Task: estimate the r²SCAN+rVV10 result for tetragonal LiNdSe2 in I41/amd, #141 (remark: 4f moments left out).
Answer: magnetic moment 0.00 μB per formula unit

Task: estimate the r²SCAN+rVV10 result for orthorhombic SiSe2.
Answer: total spin moment 0.00 μB per formula unit

Q: What does r²SCAN+rVV10 give for orthorhombic SiSe in Pnma, #62?
A: The total spin moment is 0.00 μB/formula unit.

Task: estimate the r²SCAN result for Sc3C in R-3m.
Answer: magnetic moment 0.00 μB/formula unit

Q: What does r²SCAN give for epsilon-Ag2V4O11?
A: The total magnetic moment is 0.00 μB per formula unit.

Q: What does r²SCAN give for orthorhombic WOsGe in Pnma, #62?
A: The net magnetic moment is 0.00 μB per formula unit.

Task: estimate the r²SCAN result for cubic LuMn3Ni4O12 in Im-3, #204 (remark: another spin order may be lower).
Answer: total magnetic moment 16.0 μB per formula unit

Task: estimate the r²SCAN result for Sc12Co6Sb in Im-3.
Answer: net magnetic moment 0.97 μB/formula unit